When AgUF6 (P4_2/mcm, No. 132) is calculated with r²SCAN+U, the conventional cell volume is 255.4 Å³ and the number of formula units Z is 2.
When AgInSe2O8 (C2/m, No. 12) is calculated with GAM, the cell volume V (Z = 2) is 378.6 Å³ and the volume per atom is 15.77 Å³.
When HgSnSeTe (P63mc) is calculated with r²SCAN+rVV10, the volume of the conventional unit cell (Z = 2) is 265.1 Å³.
We ran HSE12s on MoGeO2 (R-3m, No. 166) and found that its unit cell volume (hexagonal axes, 12 atoms) is 136.9 Å³.
When NaSr2O6Cl (Fm-3m, No. 225) is calculated with DFT (PBEsol), the volume of the unit cell (Z = 4) is 461.5 Å³ and the volume per atom is 11.54 Å³.
We ran DFT (PBEsol) on CaPbZrTiO6 (Pm) and found that its unit cell volume (10 atoms) is 133.4 Å³ and its volume per atom is 13.34 Å³.
We ran PET-OMat-S (machine-learned potential) on LaAuZn2Ga (Imm2, No. 44) and found that its unit-cell volume (10 atoms) is 206.1 Å³ and its volume per atom is 20.61 Å³.
When Nb3GaN (Cmcm, No. 63) is calculated with r²SCANh, the volume of the conventional unit cell (20 atoms) is 288.2 Å³ and the volume per atom is 14.41 Å³.
We ran r2SCAN meta-GGA on SrTiNb2N5 (Cmcm, No. 63) and found that its unit cell volume is 472.7 Å³ and its number of atoms in the cell is 36.
When Cs3RbSe12 (P1, No. 1) is calculated with HSE06 hybrid DFT, the volume of the unit cell is 596.2 Å³ and the number of atoms in the cell is 16.
When Zr3P (Pnma, No. 62) is calculated with DFT (PBEsol), the conventional cell volume is 307.4 Å³ and the number of atoms in the cell is 16.
When HfSnSe2Te2 (Pm, No. 6) is calculated with BEEF-vdW, the unit cell volume is 196.0 Å³, the number of formula units Z is 1 and the volume per atom is 32.66 Å³.